DFT results

tetragonal LiCdAl₃P₄ (space group #115) by r2SCAN+rVV10 => total spin moment 0.00 μB/formula unit
rhombohedral Fe₈Ga (space group #148) by DFT-r2SCAN => total magnetic moment 20.4 μB/formula unit
orthorhombic BaNi₂Ge (space group #62) by DFT-r2SCAN => net moment 0.00 μB/formula unit
full-Heusler Fe2TaAl (space group Fm-3m) by DFT-r2SCAN => total magnetic moment 0.00 μB/formula unit
monoclinic Cs₂CrS₃ (space group #12) by DFT-r2SCAN => total magnetic moment 0.00 μB per formula unit
RbLiMnTe2 (space group I-4m2) by r2SCAN+rVV10 => magnetic moment per formula unit 0.00 μB
hexagonal CoAg (space group #187) by LAK (remark: another spin order may be lower) => magnetic moment 1.76 μB/formula unit
triclinic Ta₃ReSb₁₂O₃₂ (space group #1) by DFT-r2SCAN (remark: the magnetic order is undecided) => total magnetic moment 2.00 μB per formula unit
hexagonal holmium sesquioxide by PBEsol+SOC (remark: not the ground state) => net moment 7.8 μB per formula unit
hexagonal Cs₂KZn₃As₃ (space group #194) by r2SCAN+rVV10 => total spin moment per formula unit 0.00 μB
tetragonal TlICl (space group #139) by r2SCAN+rVV10 => magnetic moment per formula unit 0.00 μB
trigonal VPt₂S₆ (space group #164) by rev-vdW-DF2 (remark: another spin order may be lower) => magnetic moment per formula unit 1.11 μB